Calculated properties

Crystal & Space group & Functional & Result \\
\hline
TiO2 & P3121 & PET-OMat-S (machine-learned potential) & unit-cell volume (Z = 3) 182.1 Å³ \\
FeNiGaAl & F$\bar{4}$3m, #216 & DFT (r2SCAN) & unit-cell volume (Z = 4) 192.2 Å³ \\
vacancy-ordered double perovskite Cs$_{2}$TiCl$_{6}$ & - & r2SCAN+U+rVV10 & unit-cell volume 1047 Å³; number of formula units Z 4 \\
Sn$_{2}$CdS$_{2}$Se & P3m1, #156 & rev-vdW-DF2 & unit-cell volume 149.8 Å³; number of atoms in the cell 6 \\
NaCl-type MgSe & - & DFT (PBE) & unit-cell volume 167.1 Å³; number of atoms in the cell 8 \\
Zr$_{3}$C$_{2}$As$_{2}$ & P$\bar{3}$m1, #164 & DFT (r2SCAN) & unit-cell volume (Z = 1) 114.2 Å³ \\
K2Ca2AsP & P4mm & MACE-MPA-0 (machine-learned potential) & unit-cell volume 191.4 Å³; number of formula units Z 1 \\
SrZnSbH & P3m1, #156 & hybrid DFT (HSE06) & unit-cell volume (Z = 1) 86.36 Å³; volume per atom 21.59 Å³ \\
RhF$_{2}$ & P2$_{1}$/c, #14 & DFT (r2SCAN) & unit-cell volume (6 atoms) 78.78 Å³ \\
GaAl$_{3}$SbAs$_{3}$ & Pmm2, #25 & DFT-LDA & unit-cell volume 189.3 Å³; number of formula units Z 1 \\
cubic LaTiO3 & Pm-3m & DFT (r2SCAN) & unit-cell volume 60.96 Å³; number of formula units Z 1; volume per atom 12.19 Å³ \\
Sn$_{4}$SbTe$_{2}$ & R$\bar{3}$m, #166 & DFT (PBEsol) & unit-cell volume (hexagonal axes, Z = 12) 2651 Å³ \\
Sc$_{2}$CS & R$\bar{3}$m, #166 & DFT (PBEsol) & unit-cell volume (hexagonal axes, Z = 3) 177.6 Å³ \\
CsCdSb & P6$_{3}$/mmc, #194 & MACE-MPA-0+D3(BJ) (machine-learned potential) & unit-cell volume (Z = 2) 238.3 Å³ \\
YZr$_{2}$B$_{6}$ & P6/mmm, #191 & r2SCAN+rVV10 & unit-cell volume (Z = 1) 97.30 Å³ \\
InNbO4 & F-43m & DFT (PBEsol) & unit-cell volume 704.3 Å³; number of formula units Z 4 \\
Mg$_{9}$CdIn$_{2}$ & P$\bar{3}$m1, #164 & DFT (r2SCAN) & unit-cell volume 264.4 Å³; number of formula units Z 1 \\
BaZrO3 & I4/mcm & DFT (r2SCAN) & unit-cell volume (20 atoms) 297.6 Å³ \\
La$_{4}$Ni$_{3}$Au & Pmm2, #25 & DFT (r2SCAN) & unit-cell volume 192.2 Å³; number of atoms in the cell 8; volume per atom 24.03 Å³ \\
In$_{2}$B$_{3}$ & C2/m, #12 & DFT (r2SCAN) & unit-cell volume (Z = 32) 2520 Å³ \\
Fe$_{2}$Pt$_{3}$Ni$_{3}$ & P$\bar{4}$m2, #115 & EAM (force field) & unit-cell volume (8 atoms) 97.39 Å³; volume per atom 12.17 Å³ \\
Cu$_{3}$VSe$_{4}$ & P$\bar{4}$3m, #215 & DFT (PBEsol) & unit-cell volume (8 atoms) 168.7 Å³; volume per atom 21.09 Å³ \\
HfTiSi$_{2}$O$_{8}$ & I$\bar{4}$m2, #119 & BLYP & unit-cell volume 259.0 Å³; number of formula units Z 2 \\
Cs$_{4}$Rb$_{2}$Mn$_{2}$O$_{5}$ & C2/m, #12 & PBE+U & unit-cell volume (Z = 2) 685.6 Å³ \\